DFT results

Rb2ZrF6 (No. 164)
functional: r²SCAN
quadrupole coupling size (Zr): 20.3 MHz
highest NQR line (Zr): 6.08 MHz
field gradient Vzz (F): 1.93 ×10²¹ V/m²
field gradient's asymmetry (F): 0.40

Sm(OH)2Cl (Pnma)
functional: r2SCAN shifted to the HSE06 gap
remark: 4f levels left out
onset of direct absorption at 1 per μm: 6.85 eV
calculated onset above band gap: 0.67 eV
onset of direct absorption at 10 per μm: 7.19 eV
direct absorption at 589 nm: 0.00 per μm
efficiency of an ideal solar cell 0.5 μm thick by direct absorption: 0.0 %